Calculated properties

formula, symmetry, method, result
SiC7, P-43m, MACE-MPA-0 (machine-learned potential), volume of the unit cell (8 atoms) 54.64 Å³
Hf5ZrC3O2, No. 1, MACE-MPA-0 (machine-learned potential), unit cell volume (Z = 1) 146.4 Å³
MnP-type FeP, Pnma, CHGNet 0.3.0 (machine-learned potential), unit-cell volume 90.82 Å³; number of formula units Z 4
SrBi2O6, P-31m, DFT-PBEsol, unit cell volume 143.6 Å³; number of formula units Z 1; volume per atom 15.95 Å³
Au2CuAl, No. 119, DFT-PBE, unit cell volume 126.0 Å³; number of formula units Z 2
NaZnP, R3m, r²SCAN+rVV10, unit cell volume (hexagonal axes) 195.4 Å³; number of atoms in the cell 9
LuZr3C, No. 221, DFT (r2SCAN), unit cell volume (Z = 1) 102.6 Å³
FrLiHgS2, No. 119, hybrid DFT (HSE06), volume of the unit cell 268.3 Å³; number of atoms in the cell 10; volume per atom 26.83 Å³
CaRh2, No. 194, DFT (r2SCAN), cell volume V (12 atoms) 210.6 Å³
La4Ac2B2N7, No. 12, DFT-PBEsol, conventional cell volume 476.7 Å³; number of formula units Z 2
Mg2SiO4, No. 55, PBE+D3, cell volume V 126.4 Å³; number of atoms in the cell 14
HfTi2Mn, No. 71, DFT (r2SCAN), cell volume (Z = 2) 131.5 Å³
MgRuCuSn, F-43m, r²SCAN+rVV10, unit cell volume 247.0 Å³; number of atoms in the cell 16
Mn3Fe4, No. 139, DFT (r2SCAN), unit cell volume (Z = 2) 176.8 Å³
PbGeO2, No. 36, rev-vdW-DF2, unit cell volume 264.8 Å³; number of atoms in the cell 16
Ge3CSi6, Cm, GFN1-xTB (tight binding), cell volume 408.1 Å³; number of formula units Z 2
HgCr2S4, No. 227, PET-OMat-S (machine-learned potential), unit cell volume 1105 Å³; number of formula units Z 8
Fe3Al2Sn, No. 164, DFT-PBEsol, volume of the unit cell (6 atoms) 75.05 Å³
NaRhS2, No. 160, DFT-PBEsol, unit cell volume (hexagonal axes) 212.0 Å³; number of atoms in the cell 12; volume per atom 17.66 Å³
TiMo2TaSi4, No. 25, DFT-PBEsol, conventional cell volume 117.2 Å³; number of atoms in the cell 8
Ti2NbVN4, No. 47, GFN1-xTB (tight binding), unit-cell volume (8 atoms) 65.94 Å³
Hf3BN, No. 62, DFT (r2SCAN), cell volume V (Z = 4) 287.4 Å³; volume per atom 14.37 Å³
Ca2Pd2Sb, Fdd2, DFT (r2SCAN), unit cell volume 922.8 Å³; number of atoms in the cell 40
ordered HgS0.2Te0.8, No. 139, PET-MAD-S 1.6 (machine-learned potential), unit cell volume (20 atoms) 545.3 Å³
Sr2NiN2, No. 139, DFT (r2SCAN), volume of the unit cell 181.5 Å³; number of formula units Z 2
wurtzite CdSe, P63mc, DFT (r2SCAN), volume of the conventional unit cell 115.4 Å³; number of formula units Z 2
grossite CaAl4O7, -, hybrid DFT (HSE06), unit cell volume (48 atoms) 597.1 Å³
Ba3SrC6, No. 8, r²SCAN+rVV10, volume of the unit cell 411.4 Å³; number of formula units Z 2
InGa28Al3O48, No. 1, r²SCANh, volume of the unit cell 831.2 Å³; number of formula units Z 1
TiCoGe, No. 62, DFT (r2SCAN), conventional cell volume 163.0 Å³; number of atoms in the cell 12
SrZnBiH, No. 129, hybrid DFT (HSE06), conventional cell volume (Z = 2) 180.2 Å³
Zn2CdHgTe3Se, No. 8, hybrid DFT (HSE06), unit cell volume (16 atoms) 487.6 Å³; volume per atom 30.47 Å³